Task: estimate the DFT (r2SCAN) result for AlAuSr [P6̄m2].
Answer: field gradient Vzz (Sr) -2.77 ×10²¹ V/m², field gradient's asymmetry (Sr) 0.00, quadrupole coupling size (Sr) 20.4 MHz, highest NQR line (Sr) 3.40 MHz, field gradient Vzz (Al) 3.05 ×10²¹ V/m² and field gradient's asymmetry (Al) 0.00

Q: What does MACE-MPA-0 (machine-learned potential) give for Cu₂MnSe₄Si [I4̄2m]?
A: The shear modulus (Hill average) is 18.97 GPa, the Young's modulus (Hill average) is 51.44 GPa, the elastic constant C11 is 79.05 GPa, the elastic constant C12 is 55.40 GPa, the elastic constant C13 is 49.97 GPa and the elastic constant C33 is 69.18 GPa.

Task: estimate the DFT (r2SCAN) result for FrClO4 [Pnma].
Answer: nearest neighbours (Cl–O) 1.44 Å and nearest neighbours (Fr–O) 3.23 Å

Task: estimate the DFT (r2SCAN) result for Al₂FKO₆Sb₂ [R32].
Answer: volume 17.7 Å³/atom

Task: estimate the DFT (r2SCAN) result for a neutral O vacancy in FO₄SeY [C2/m] (site 4i at 0.24 0 0.48, O-rich).
Answer: unrelaxed formation energy 1.36 eV and change of net moment 0.0 μB

Q: What does r2SCAN + SOC give for conduction-band electrons in pyrochlore Bi₂O₇Pt₂ (remark: The undoped crystal's own electrons and holes change the coefficient by 10 μV/K or more up to 10¹⁸ per cm³ at 600 K and up to 10²⁰ at 900 K, and the second set's often at heavier doping and lower temperature too. Those values, of which some even have their sign reversed, hang on the gap, and on giving electrons and holes the same relaxation time. r2SCAN usually makes a gap too narrow. HSE06 gives these bands a gap of 1.83 eV)?
A: The Seebeck coefficient at 300 K (doping 1e+18 per cm³) is -747 μV/K, the Seebeck coefficient at 300 K (doping 1e+19 per cm³) is -549 μV/K, the Seebeck coefficient at 300 K (doping 1e+20 per cm³) is -353 μV/K and the Seebeck coefficient at 300 K (doping 1e+21 per cm³) is -171 μV/K.

Task: estimate the hybrid DFT (HSE06) result for Au₆BaCs₄ [R3̄c].
Answer: calculated least direct gap 1.56 eV and calculated band gap with spin-orbit coupling 1.53 eV

Q: What does r2SCAN+rVV10 give for C7H9NO3 [P21/c]?
A: The energy above hull is 122 meV/atom, the cohesive energy is 4.85 eV/atom and the density is 1.43 g/cm³.